DFT results

Within r²SCAN, Zr₃Al₄C₆ (zirconium aluminum carbide) (R-3m, rhombohedral) is found to have an rms displacement of Zr along c at 298 K of 0.052 Å, an rms displacement of Zr perpendicular to c at 298 K of 0.051 Å, an rms displacement of Al along c at 298 K of 0.061 Å, an rms displacement of Al perpendicular to c at 298 K of 0.062 Å, an rms displacement of C along c at 298 K of 0.061 Å and an rms displacement of C perpendicular to c at 298 K of 0.061 Å. MnGeO4 (Cmmm) was studied in r²SCAN+U, where its root-mean-square displacement of manganese atoms along a at 298 K equals 0.050 Å, its rms vibrational amplitude of Mn in the b direction at 298 K equals 0.048 Å, its rms displacement of Mn along c at 298 K equals 0.045 Å, its root-mean-square displacement of germanium atoms along a at 298 K equals 0.053 Å, its rms vibrational amplitude of Ge in the b direction at 298 K equals 0.053 Å and its rms displacement of Ge along c at 298 K equals 0.044 Å. Within r²SCAN+rVV10, GaTeCl (Pnnm, orthorhombic) is found to have a root-mean-square displacement of chlorine atoms along a at 298 K of 0.132 Å, an rms vibrational amplitude of Cl in the b direction at 298 K of 0.146 Å and an rms displacement of Cl along c at 298 K of 0.189 Å. Within r²SCAN, Li₈TaO₆ (lithium tantalum oxide) (P-1, triclinic) is found to have a root-mean-square displacement of oxygen atoms along a at 298 K of 0.080 Å, an rms vibrational amplitude of O in the b direction at 298 K of 0.081 Å and an rms displacement of O along c at 298 K of 0.080 Å. orthorhombic ErCoO₃ was studied in r²SCAN+U, where its root-mean-square displacement of oxygen atoms along a at 298 K equals 0.066 Å, its rms vibrational amplitude of O in the b direction at 298 K equals 0.067 Å and its rms displacement of O along c at 298 K equals 0.066 Å. Within r²SCAN+rVV10, alpha-SrBr₂ is found to have an rms displacement of Sr along c at 298 K of 0.128 Å, an rms displacement of Sr perpendicular to c at 298 K of 0.128 Å, an rms displacement of Br along c at 298 K of 0.139 Å and an rms displacement of Br perpendicular to c at 298 K of 0.133 Å. InVO(PO4) (P-1) was studied in r²SCAN+U, where its root-mean-square displacement of indium atoms along a at 298 K equals 0.072 Å, its rms vibrational amplitude of In in the b direction at 298 K equals 0.067 Å, its rms displacement of In along c at 298 K equals 0.087 Å, its root-mean-square displacement of vanadium atoms along a at 298 K equals 0.062 Å, its rms vibrational amplitude of V in the b direction at 298 K equals 0.061 Å and its rms displacement of V along c at 298 K equals 0.066 Å. Ni2GeSi (P21/m) was studied in r²SCAN, where its root-mean-square displacement of nickel atoms along a at 298 K equals 0.067 Å, its rms vibrational amplitude of Ni in the b direction at 298 K equals 0.078 Å, its rms displacement of Ni along c at 298 K equals 0.068 Å, its root-mean-square displacement of germanium atoms along a at 298 K equals 0.072 Å, its rms vibrational amplitude of Ge in the b direction at 298 K equals 0.070 Å and its rms displacement of Ge along c at 298 K equals 0.073 Å. Cu2InAlS4 (I-4) was studied in r²SCAN, where its rms displacement of Cu along c at 298 K equals 0.124 Å, its rms displacement of Cu perpendicular to c at 298 K equals 0.127 Å, its rms displacement of In along c at 298 K equals 0.097 Å, its rms displacement of In perpendicular to c at 298 K equals 0.100 Å, its rms displacement of Al along c at 298 K equals 0.090 Å and its rms displacement of Al perpendicular to c at 298 K equals 0.092 Å. Mg₃WO₆ (magnesium tungsten oxide) (R-3, rhombohedral) was studied in r²SCAN, where its rms displacement of Mg along c at 298 K equals 0.078 Å, its rms displacement of Mg perpendicular to c at 298 K equals 0.078 Å, its rms displacement of W along c at 298 K equals 0.062 Å, its rms displacement of W perpendicular to c at 298 K equals 0.060 Å, its rms displacement of O along c at 298 K equals 0.080 Å and its rms displacement of O perpendicular to c at 298 K equals 0.078 Å. ErCo(CN)₆ (P6₃/mmc, hexagonal) was studied in r²SCAN, where its rms displacement of Er along c at 298 K equals 0.083 Å, its rms displacement of Er perpendicular to c at 298 K equals 0.085 Å, its rms displacement of Co along c at 298 K equals 0.080 Å, its rms displacement of Co perpendicular to c at 298 K equals 0.088 Å, its rms displacement of C along c at 298 K equals 0.111 Å and its rms displacement of C perpendicular to c at 298 K equals 0.126 Å. Within r²SCAN, La₃Gd₅O₁₂ (lanthanum gadolinium oxide) (I2₁2₁2₁, orthorhombic) is found to have a root-mean-square displacement of lanthanum atoms along a at 298 K of 0.071 Å, an rms vibrational amplitude of La in the b direction at 298 K of 0.072 Å, an rms displacement of La along c at 298 K of 0.073 Å, a root-mean-square displacement of gadolinium atoms along a at 298 K of 0.067 Å, an rms vibrational amplitude of Gd in the b direction at 298 K of 0.067 Å and an rms displacement of Gd along c at 298 K of 0.066 Å. Within r²SCAN, Ga₄SnS₇ (gallium tin sulfide) (Pc, monoclinic) is found to have a root-mean-square displacement of sulfur atoms along a at 298 K of 0.129 Å, an rms vibrational amplitude of S in the b direction at 298 K of 0.112 Å and an rms displacement of S along c at 298 K of 0.115 Å. Ag₂GaBO₄ (I-4, tetragonal) was studied in r²SCAN, where its rms displacement of Ag along c at 298 K equals 0.135 Å, its rms displacement of Ag perpendicular to c at 298 K equals 0.111 Å, its rms displacement of Ga along c at 298 K equals 0.082 Å, its rms displacement of Ga perpendicular to c at 298 K equals 0.077 Å, its rms displacement of B along c at 298 K equals 0.085 Å and its rms displacement of B perpendicular to c at 298 K equals 0.080 Å. ScGeTaO₆ (P4₂nm, tetragonal) was studied in r²SCAN, where its rms displacement of O along c at 298 K equals 0.065 Å and its rms displacement of O perpendicular to c at 298 K equals 0.073 Å. Within r²SCAN, alpha-MnBi is found to have an rms displacement of Mn along c at 298 K of 0.099 Å, an rms displacement of Mn perpendicular to c at 298 K of 0.112 Å, an rms displacement of Bi along c at 298 K of 0.110 Å and an rms displacement of Bi perpendicular to c at 298 K of 0.098 Å.